First-principles data

In experiments on Be2GeO4 (R-3), the density is 3.868 g/cm³ (R-3). We ran DFT-r2SCAN on phenakite-type Be2GeO4 and found that its density is 3.89 g/cm³, its energy relative to competing phases is -14 meV atom⁻¹ and its E_coh is 5.76 eV/atom.